## orthorhombic V3NiO (Cmcm), (1 5 0)-oriented surface
r2SCAN meta-GGA results
remark: perhaps lowered by a distortion
specific surface energy: 1.74 J/m^2

## monoclinic La2CuNbO6 (P2_1/c), (0 1 0)-oriented surface
r2SCAN meta-GGA results
specific surface energy: 0.73 J/m^2

## orthorhombic CdBe3Se4 (Pmn2_1), (1 0 0)-oriented surface
r2SCAN meta-GGA results
specific surface energy: 0.38 J/m^2

## palmierite-type strontium orthophosphate, (01-15)-oriented surface, top layer O, then 2 O
r2SCAN meta-GGA results
specific surface energy: 0.79 J/m^2

## rhombohedral SrNiF6 (R-3m), (10-10)-oriented surface, top layer F (out of 3 F), then 2 F (out of 3 F) and SrNi
r2SCAN+U results
specific surface energy: 0.34 J/m^2

## orthorhombic Sc6Ni2Cd (Immm), (1 0 1)-oriented surface, no spin
r2SCAN meta-GGA results
specific surface energy: 1.37 J/m^2

## rhombohedral TiTaReOs (R-3m), (01-15)-oriented surface
r2SCAN meta-GGA results
specific surface energy: 3.52 J/m^2

## cubic TiNb15Co16Ge12Si4 (I-43m), (1 1 0)-oriented surface, no spin
r2SCAN meta-GGA results
specific surface energy: 2.60 J/m^2

## Sr2MgReO6 (I4/m), (001) surface, ending in half a plane of Sr2O2 over MgReO4
r2SCAN meta-GGA results
specific surface energy: 1.42 J/m^2

## orthorhombic Li2CdSnTe4 (Pmn2_1), (1 2 0)-oriented surface
r2SCAN+rVV10 results
specific surface energy: 0.30 J/m^2

## cubic SrTl (Pm-3m), (1 1 0)-oriented surface, 8.5 Å film
r2SCAN meta-GGA results
specific surface energy: 0.58 J/m^2

## rhombohedral Fe6Co (R-3m), (01-15)-oriented surface
r2SCAN meta-GGA results
specific surface energy: 2.63 J/m^2